Q: What does PBEsol give for Ni7CoSi2Ge2 (Pm) (P = 5 GPa)?
A: The density of states N(E) averaged over approximately EF ± 0.4 eV is 0.457 states/eV per atom.

Q: What does HSE06 give for Sn5Ge4Pb3 (P3m1)?
A: The density of states N(E) averaged over approximately EF ± 0.4 eV is 0.084 states/eV per atom.

Task: estimate the PBEsol result for SrLaGe4 (strontium lanthanum germanide) (I-4m2).
Answer: density of states N(E) averaged over approximately EF ± 0.4 eV 0.394 states/eV per atom

Task: estimate the HISS result for intermetallic BaMg2AuZn (I4mm).
Answer: density of states N(E) averaged over approximately EF ± 0.4 eV 0.552 states/eV per atom

Task: estimate the r2SCAN result for intermetallic Mn2PtNi9 (P-3m1).
Answer: density of states N(E) averaged over approximately EF ± 0.4 eV 0.799 states/eV per atom, spin polarization around the Fermi energy -56.07 % and maximum local spin moment 3.728 μB

Q: What does SOGGA give for Ca6La3SrBaK (I4mm)?
A: The density of states N(E) averaged over approximately EF ± 0.4 eV is 1.425 states/eV per atom and the mixing energy relative to Ba2SrLa3Ca6 and K2SrLa3Ca6 in the I4mm structure is 15.67 meV/atom.

Task: estimate the r²SCAN+SOC result for NbAu2 (P6/mmm).
Answer: density of states N(E) averaged over approximately EF ± 0.4 eV 0.345 states/eV per atom

Q: What does optB88-vdW give for MoPdNi2Ge2 (molybdenum palladium nickel germanide) (P4mm) (remark: doubtful: the average over energy may be far from the value at the Fermi level itself, and can even change the other way)?
A: The density of states N(E) averaged over approximately EF ± 0.4 eV is 0.789 states/eV per atom.